r²SCAN gives tetragonal Rh2PdPt (space group P4mm) a Rh 4d orbital occupancy per atom of 8.1, a barycentre of the filled part of the Rh 4d band referenced to the Fermi energy of -3.07 eV, a Pd 4d orbital occupancy per atom of 9.2, a barycentre of the filled part of the Pd 4d band referenced to the Fermi energy of -2.93 eV, a Pt 5d orbital occupancy per atom of 8.9 and a barycentre of the filled part of the Pt 5d band referenced to the Fermi energy of -3.51 eV.